compound & symmetry & case & method & remark & barrier to splitting gaseous H2 in RPBE [eV] & transition-state energy for splitting H2 in RPBE [eV] & energy of H2's fragments side by side in RPBE [eV] \\
\hline
LaRh2Ge2 & I4/mmm & (001) surface & RPBE & on (001), next to Ge and La & 0.87 & 0.87 & 0.84 \\